{"formula": "Mn3RhN antiperovskite", "xc": "DFT-r2SCAN", "Bader partial charge averaged over Mn sites [e]": 0.91, "Bader partial charge averaged over Rh sites [e]": -1.12, "Bader partial charge averaged over N sites [e]": -1.62}
{"formula": "tetragonal Ba3Ag2", "sg": "I4/mmm, tetragonal", "xc": "r²SCAN+rVV10", "Bader partial charge averaged over Ba sites [e]": 0.88, "Bader partial charge averaged over Ag sites [e]": -1.32}
{"formula": "monoclinic SrLa3P4", "sg": "P2/c, monoclinic", "xc": "r²SCAN+rVV10", "Bader partial charge averaged over Sr sites [e]": 1.43, "Bader partial charge averaged over La sites [e]": 1.71, "Bader partial charge averaged over P sites [e]": -1.64}
{"formula": "hexagonal Lu2Co12P7", "sg": "P-6, hexagonal", "xc": "DFT-r2SCAN", "Bader partial charge averaged over Lu sites [e]": 1.69, "Bader partial charge averaged over Co sites [e]": 0.11, "Bader partial charge averaged over P sites [e]": -0.68}
{"formula": "tetragonal CeCo2P2", "sg": "I4/mmm, tetragonal", "xc": "DFT-r2SCAN", "Bader partial charge averaged over Ce sites [e]": 1.52, "Bader partial charge averaged over Co sites [e]": 0.05, "Bader partial charge averaged over P sites [e]": -0.81}
{"formula": "orthorhombic CsNa2CuCl4", "sg": "Cmcm, orthorhombic", "xc": "r²SCAN+rVV10", "Bader partial charge averaged over Cs sites [e]": 0.85, "Bader partial charge averaged over Na sites [e]": 0.88, "Bader partial charge averaged over Cu sites [e]": 0.61, "Bader partial charge averaged over Cl sites [e]": -0.81}
{"formula": "trigonal Cs3NaHg2Cl8", "sg": "P-3m1, trigonal", "xc": "r²SCAN+rVV10", "Bader partial charge averaged over Cs sites [e]": 0.88, "Bader partial charge averaged over Na sites [e]": 0.88, "Bader partial charge averaged over Hg sites [e]": 0.88, "Bader partial charge averaged over Cl sites [e]": -0.66}
{"formula": "orthorhombic CrCo2Ni5", "sg": "Pbam, orthorhombic", "xc": "DFT-r2SCAN", "Bader partial charge averaged over Cr sites [e]": 0.81, "Bader partial charge averaged over Co sites [e]": 0.07, "Bader partial charge averaged over Ni sites [e]": -0.19}
{"formula": "tetragonal Sr2CuGe2O7", "sg": "P-421m, tetragonal", "xc": "DFT-r2SCAN", "Bader partial charge averaged over Sr sites [e]": 1.68, "Bader partial charge averaged over Cu sites [e]": 1.21, "Bader partial charge averaged over Ge sites [e]": 2.40, "Bader partial charge averaged over O sites [e]": -1.34}
{"formula": "tetragonal Zr5PdIn4", "sg": "P4/mmm, tetragonal", "xc": "DFT-r2SCAN", "Bader partial charge averaged over Zr sites [e]": 0.98, "Bader partial charge averaged over Pd sites [e]": -1.40, "Bader partial charge averaged over In sites [e]": -0.88}
{"formula": "monoclinic MgCrSi2O6", "sg": "P21/c, monoclinic", "xc": "r²SCAN+U", "Bader partial charge averaged over Mg sites [e]": 1.77, "Bader partial charge averaged over Cr sites [e]": 1.52, "Bader partial charge averaged over Si sites [e]": 3.32, "Bader partial charge averaged over O sites [e]": -1.66}
{"formula": "monoclinic Ba2Ir2In3", "sg": "C2/m, monoclinic", "xc": "DFT-r2SCAN", "Bader partial charge averaged over Ba sites [e]": 1.18, "Bader partial charge averaged over Ir sites [e]": -1.36, "Bader partial charge averaged over In sites [e]": 0.12}
{"formula": "Pt5Cu4Ga", "sg": "P4/mmm", "xc": "DFT-r2SCAN", "Bader partial charge averaged over Pt sites [e]": -0.50, "Bader partial charge averaged over Cu sites [e]": 0.40, "Bader partial charge averaged over Ga sites [e]": 0.92}
{"formula": "Ho7Au2Te2", "sg": "C2/m", "xc": "DFT-r2SCAN", "Bader partial charge averaged over Ho sites [e]": 1.22, "Bader partial charge averaged over Au sites [e]": -2.67, "Bader partial charge averaged over Te sites [e]": -1.61}
{"formula": "tetragonal Cs2Gd2Bi2S", "sg": "I4/mmm, tetragonal", "xc": "r²SCAN+rVV10", "Bader partial charge averaged over Cs sites [e]": 0.70, "Bader partial charge averaged over Gd sites [e]": 1.61, "Bader partial charge averaged over Bi sites [e]": -1.59, "Bader partial charge averaged over S sites [e]": -1.43}
{"formula": "tetragonal SrRhPtSn2", "sg": "P4/nmm, tetragonal", "xc": "DFT-r2SCAN", "Bader partial charge averaged over Sr sites [e]": 1.44, "Bader partial charge averaged over Rh sites [e]": -0.78, "Bader partial charge averaged over Pt sites [e]": -1.47, "Bader partial charge averaged over Sn sites [e]": 0.40}
{"formula": "monoclinic CoPd2", "sg": "C2/m, monoclinic", "xc": "DFT-r2SCAN", "Bader partial charge averaged over Co sites [e]": 0.41, "Bader partial charge averaged over Pd sites [e]": -0.21}
{"formula": "Mg2Au4ZnAl", "sg": "R-3m", "xc": "DFT-r2SCAN", "Bader partial charge averaged over Mg sites [e]": 1.64, "Bader partial charge averaged over Au sites [e]": -1.36, "Bader partial charge averaged over Zn sites [e]": 0.46, "Bader partial charge averaged over Al sites [e]": 1.71}
{"formula": "Mg5Rh6Si", "sg": "Cmmm", "xc": "DFT-r2SCAN", "Bader partial charge averaged over Mg sites [e]": 1.59, "Bader partial charge averaged over Rh sites [e]": -1.42, "Bader partial charge averaged over Si sites [e]": 0.58}
{"formula": "tetragonal SrPtGe", "sg": "I41md, tetragonal", "xc": "DFT-r2SCAN", "Bader partial charge averaged over Sr sites [e]": 1.43, "Bader partial charge averaged over Pt sites [e]": -1.27, "Bader partial charge averaged over Ge sites [e]": -0.15}
{"formula": "orthorhombic Na2LiBr3", "sg": "Immm, orthorhombic", "xc": "r²SCAN+rVV10", "Bader partial charge averaged over Na sites [e]": 0.87, "Bader partial charge averaged over Li sites [e]": 0.92, "Bader partial charge averaged over Br sites [e]": -0.89}
{"formula": "rhombohedral CuMn3Cr8Se16", "sg": "R3m, rhombohedral", "xc": "DFT-r2SCAN", "Bader partial charge averaged over Cu sites [e]": 0.50, "Bader partial charge averaged over Mn sites [e]": 1.15, "Bader partial charge averaged over Cr sites [e]": 1.27, "Bader partial charge averaged over Se sites [e]": -0.88}
{"formula": "monoclinic Bi3MnSe6", "sg": "P21/m, monoclinic", "xc": "r²SCAN+rVV10", "Bader partial charge averaged over Bi sites [e]": 1.12, "Bader partial charge averaged over Mn sites [e]": 1.18, "Bader partial charge averaged over Se sites [e]": -0.76}
{"formula": "TiNbMn2", "sg": "P4/mmm", "xc": "DFT-r2SCAN", "Bader partial charge averaged over Ti sites [e]": 1.22, "Bader partial charge averaged over Nb sites [e]": 0.58, "Bader partial charge averaged over Mn sites [e]": -0.90}